DFT results

Formula & Space group & Theory & Resistivity times mean free path along worst axis [×10⁻¹⁶ Ω m²] \\
\hline
Y$_{2}$Cr$_{4}$Si$_{3}$C$_{3}$ & #15 & r2SCAN meta-GGA & 124 \\
ScAgGa & #12 & r2SCAN meta-GGA & 22.6 \\
Ti$_{6}$Rh$_{5}$Ge & #71 & r2SCAN meta-GGA & 23.3 \\
Sc3Pd3Al2 & P63/mcm & r2SCAN meta-GGA & 21.9 \\
Ca$_{3}$Y$_{3}$ScSe$_{8}$ & #166 & r2SCAN+rVV10 & 32.9 \\
Ce$_{2}$ScB$_{6}$C$_{3}$ & #191 & r2SCAN meta-GGA & 16.9 \\
SrCaPt2Zn & Imm2 & r2SCAN meta-GGA & 22.7 \\
Ho3Al2 & P42/mnm & r2SCAN meta-GGA & 58.8 \\
La$_{2}$ScSi$_{2}$ & #71 & r2SCAN meta-GGA & 67.0 \\
CaPd$_{2}$Al$_{3}$ & #191 & r2SCAN meta-GGA & 22.2 \\
Rh2PdZn4 & I4/mmm & r2SCAN meta-GGA & 29.9 \\
Mg5In4Ga & P4/mmm & r2SCAN meta-GGA & 9.87 \\